Simulation summary

PBE predicts that MoFeSi [Cmcm] has a unit-cell volume of 298.8 Å³, a number of formula units Z of 8 and a volume per atom of 12.45 Å³.

r2SCAN predicts that ZrNBr [P4/nmm] has a unit-cell volume of 120.6 Å³ and a number of formula units Z of 2.

HSE06 gives NbAl2 [Cmmm] a unit-cell volume (Z = 4) of 192.4 Å³.

r2SCAN predicts that TaNbN [P4/nmm] has a unit-cell volume of 78.54 Å³ and a number of formula units Z of 2.

PBE gives rock-salt yttrium nitride [Fm-3m] a unit-cell volume (Z = 4) of 118.0 Å³.

r2SCAN predicts that Sc2AsSe [I41/amd] has a unit-cell volume of 327.2 Å³ and a number of formula units Z of 4.

r2SCAN+D3(BJ) gives Ta3NbSn2O12 [P1] a unit-cell volume of 231.2 Å³, a number of formula units Z of 1 and a volume per atom of 12.85 Å³.

HSE06+D3(BJ) gives HfPt2S3Se3 [Cm] a unit-cell volume of 361.2 Å³ and a number of formula units Z of 2.

rev-vdW-DF2 predicts that Zn2STe [P-4m2] has a unit-cell volume (4 atoms) of 98.27 Å³ and a volume per atom of 24.57 Å³.

PBE+D3 predicts that GaBP2 [R3m] has a unit-cell volume (hexagonal axes, Z = 3) of 190.3 Å³ and a volume per atom of 15.86 Å³.

SCAN gives AlB2-type tungsten diboride a unit-cell volume (3 atoms) of 25.98 Å³.

HISS+SOC gives HfNi5Al4 [P4/mmm] a unit-cell volume of 124.2 Å³ and a number of atoms in the cell of 10.

r2SCAN predicts that Sn3PbS4 [Pm-3m] has a unit-cell volume of 200.5 Å³ and a number of formula units Z of 1.

PW91 gives BaBi3 [Pm-3m] a unit-cell volume of 139.1 Å³ and a number of formula units Z of 1.

r2SCAN gives BaMgAg2 [R3m] a unit-cell volume (hexagonal axes) of 349.3 Å³ and a number of formula units Z of 3.

PET-OMAD-S (machine-learned potential) gives Nb4SnSe8 [F-43m] a unit-cell volume (Z = 4) of 1167 Å³ and a volume per atom of 22.45 Å³.

PW91 predicts that SrTl [Pm-3m] has a unit-cell volume (2 atoms) of 69.03 Å³.

PBEsol gives InAl2As2Bi [P3m1] a unit-cell volume (6 atoms) of 163.4 Å³.

r2SCAN predicts that La6AgAuO12 [C2/m] has a unit-cell volume (40 atoms) of 619.2 Å³.

r2SCAN gives SmY2Ta3O12 [C2/c] a unit-cell volume (72 atoms) of 897.1 Å³.

r2SCAN+SOC predicts that PdPtZn10 [C2/m] has a unit-cell volume of 333.7 Å³, a number of atoms in the cell of 24 and a volume per atom of 13.90 Å³.

r2SCAN predicts that BaSc19As13S7 [Pmmm] has a unit-cell volume of 808.8 Å³ and a number of formula units Z of 1.

r2SCAN gives Y3Fe7Ni2 [R-3m] a unit-cell volume (hexagonal axes) of 556.6 Å³ and a number of formula units Z of 3.

PBE gives tetragonal diplatinum silicide a unit-cell volume of 94.77 Å³ and a number of atoms in the cell of 6.

HSE06 gives MgSc2Te4 [C2/m] a unit-cell volume of 406.7 Å³ and a number of formula units Z of 2.

PET-OMat-S (machine-learned potential) predicts that Hf3VSi4 [Pmmm] has a unit-cell volume of 132.9 Å³ and a number of formula units Z of 1.

HISS gives FeSi-type PtAl a unit-cell volume of 114.5 Å³ and a number of atoms in the cell of 8.

PET-OMat-S (machine-learned potential) predicts that YNiIn [C2/m] has a unit-cell volume (Z = 4) of 251.0 Å³.

r2SCAN predicts that BaSr3H4P4 [Imm2] has a unit-cell volume of 556.2 Å³, a number of formula units Z of 2 and a volume per atom of 23.18 Å³.

MACE-MPA-0 (machine-learned potential) predicts that SnGe5 [P3m1] has a unit-cell volume of 151.4 Å³, a number of formula units Z of 1 and a volume per atom of 25.23 Å³.

HSE06 predicts that TaWMo4 [Cmmm] has a unit-cell volume of 190.1 Å³ and a number of formula units Z of 2.

r2SCAN gives BaNiLiGa [R3m] a unit-cell volume (hexagonal axes, 12 atoms) of 271.8 Å³.